Q: What does r2SCAN+U give for ZnV₃P₄O₁₄ (space group P2₁/c, no. 14)?
A: The unit cell volume is 478.7 Å³ and the number of formula units Z is 2.

Q: What does BEEF-vdW give for magnesium thioaluminate (space group R3̄m, no. 166)?
A: The unit cell volume (hexagonal axes) is 453.2 Å³, the number of formula units Z is 3 and the volume per atom is 21.58 Å³.

Task: estimate the LDA result for ZrHfBa₂O₆ (space group Fm3̄m, no. 225).
Answer: unit cell volume (40 atoms) 567.3 Å³ and volume per atom 14.18 Å³

Q: What does HSE06 give for PtCoRuTa (space group P2/m, no. 10)?
A: The unit cell volume is 55.18 Å³ and the number of atoms in the cell is 4.

Task: estimate the r2SCAN+rVV10 result for In₄MgPbTe₄I₄ (space group P3m1, no. 156).
Answer: unit cell volume 514.8 Å³, number of formula units Z 1 and volume per atom 36.77 Å³

Task: estimate the r2SCAN result for PdKO₆Br (space group P312, no. 149).
Answer: unit cell volume (Z = 1) 130.3 Å³

Task: estimate the LDA result for Ga₂Ti₆C (space group P4/mmm, no. 123).
Answer: unit cell volume (Z = 1) 128.7 Å³

Q: What does r2SCAN give for Zn₅Ta (space group Cmmm, no. 65)?
A: The unit cell volume (12 atoms) is 174.7 Å³.

Q: What does PBE give for NiFe₂Mo₂Si₄ (space group P3m1, no. 156)?
A: The unit cell volume (Z = 1) is 126.6 Å³.

Q: What does r2SCAN give for CdZnLa₂Cs₂Te₆ (space group Amm2, no. 38)?
A: The unit cell volume is 969.4 Å³ and the number of atoms in the cell is 24.

Q: What does r2SCAN+rVV10 give for Zn₄NaSb₃ (space group P6₃/mmc, no. 194)?
A: The unit cell volume (Z = 2) is 390.2 Å³ and the volume per atom is 24.39 Å³.

Task: estimate the optPBE-vdW result for Ga₂AgRh₃ (space group P2/m, no. 10).
Answer: unit cell volume (6 atoms) 88.47 Å³

Q: What does AM05 give for B2 AuMg (space group Pm-3m)?
A: The unit cell volume is 34.82 Å³, the number of atoms in the cell is 2 and the volume per atom is 17.41 Å³.

Task: estimate the r2SCAN+U result for CoCaTeO₅ (space group C2/c, no. 15).
Answer: unit cell volume (32 atoms) 417.9 Å³

Q: What does r2SCAN give for magnesium monoxide?
A: The unit cell volume is 73.82 Å³, the number of formula units Z is 4 and the volume per atom is 9.228 Å³.

Task: estimate the PBEsol result for Zn4S3Se (space group Cm).
Answer: unit cell volume 320.2 Å³ and number of atoms in the cell 16

Q: What does PBE give for TaVO₄ (space group R3̄m, no. 166)?
A: The unit cell volume (hexagonal axes, Z = 3) is 179.7 Å³.

Task: estimate the PET-MAD-S 1.6 (machine-learned potential) result for Hf6N6TeS2 (space group P-31m).
Answer: unit cell volume (Z = 1) 225.0 Å³

Q: What does PET-OMat-S (machine-learned potential) give for Al₃Co (space group P4/mmm, no. 123)?
A: The unit cell volume (4 atoms) is 56.90 Å³.

Task: estimate the PBEsol result for Al₄Cd₃ZnAs₄O₄ (space group P1, no. 1).
Answer: unit cell volume 287.9 Å³ and number of formula units Z 1

Q: What does r2SCAN give for NaCl-type holmium monobismuthide?
A: The unit cell volume (8 atoms) is 247.0 Å³.

Task: estimate the WC result for KTlCl4 (space group I41/a).
Answer: unit cell volume (24 atoms) 732.5 Å³ and volume per atom 30.52 Å³

Task: estimate the PBE result for metallic silver.
Answer: unit cell volume (4 atoms) 72.21 Å³

Task: estimate the PET-OMat-S (machine-learned potential) result for Au2CuCl3 (space group P-3m1).
Answer: unit cell volume (Z = 1) 117.9 Å³

Q: What does PBE give for Ga₃K (space group I4̄m2, no. 119)?
A: The unit cell volume is 602.6 Å³, the number of atoms in the cell is 24 and the volume per atom is 25.11 Å³.

Task: estimate the r2SCAN result for K2O (space group P42/mnm).
Answer: unit cell volume (6 atoms) 154.4 Å³

Q: What does rev-vdW-DF2 give for HfZrN2 (space group I41/amd)?
A: The unit cell volume is 187.5 Å³, the number of atoms in the cell is 16 and the volume per atom is 11.72 Å³.

Q: What does LDA give for stannic sulfide (space group P4₂/nmc, no. 137)?
A: The unit cell volume (Z = 2) is 142.9 Å³.

Task: estimate the PBEsol result for Sn₂InAg (space group P6̄m2, no. 187).
Answer: unit cell volume 201.7 Å³ and number of atoms in the cell 8

Task: estimate the r2SCAN+rVV10 result for Sn₄Cu₂Pd (space group R3̄m, no. 166).
Answer: unit cell volume (hexagonal axes, Z = 3) 421.9 Å³ and volume per atom 20.09 Å³

Q: What does r2SCAN give for CuIrB (space group Fdd2, no. 43)?
A: The unit cell volume (48 atoms) is 561.1 Å³.

Q: What does PBEsol give for RhAuBi4 (space group I422)?
A: The unit cell volume is 290.5 Å³ and the number of atoms in the cell is 12.